Calculated properties

Crystal & Space group & Theory & EPC constant λ at a p-type doping level of 0.1 holes/atom (r2SCAN) & Allen–Dynes log-average phonon frequency (0.1 holes/atom, r2SCAN) [meV] & r2SCAN-based critical temperature for superconductivity in anisotropic theory under p-type doping of 0.1 holes per atom [K] & Superconducting critical temperature T$_{c}$ at a hole concentration of 0.1 per atom in r2SCAN [K] \\
\hline
ZnAlSbTe & R3m & DFT-r2SCAN & 0.38 & 12.4 & 0.4 & 0.3 \\